DFT results

B$_2$CuF$_8$(100) surface in C2/m, F termination above B, F and 2 F, from the bulk band edges / r2SCAN+rVV10 / CBM depth below vacuum: 8.1 eV
AlCCl$_4$CuO(011) surface in P$\bar{1}$, O (out of OCl) termination above C, Cl (out of OCl) and Cu, from the bulk band edges / r2SCAN+rVV10 / CBM depth below vacuum: 2.7 eV
BiSb$_3$Te$_6$(0001) surface in R3m, Te termination above Sb, Te, Sb, Te, Te and Bi, from the bulk band edges / r2SCAN+rVV10 / CBM depth below vacuum: 4.4 eV
ordered InP$_{0.5}$As$_{0.5}$(100) surface in Pca2$_1$, 10.9 Å thick film / DFT-HSE06 / CBM depth below vacuum: 4.2 eV
N$_2$OZr$_2$(101) surface in I4/mmm, 3.8 Å thick film / DFT (LDA) / CBM depth below vacuum: 2.7 eV
Ba2DyNbO6 in Fm-3m, (111) surface, ending in half a plane of Dy over BaO3, from the bulk band edges / DFT-r2SCAN (remark: 4f levels left out) / CBM depth below vacuum: -0.3 eV
ordered AgGa$_{0.5}$Al$_{0.5}$Te$_2$(101) surface in I$\bar{4}$, Te termination above Al, from the bulk band edges / r2SCAN+rVV10 / CBM depth below vacuum: 4.1 eV
B$_4$S$_7$Sn(100) surface in Pmn2$_1$, SnS termination above BS$_2$, from the bulk band edges / DFT-r2SCAN / CBM depth below vacuum: 2.8 eV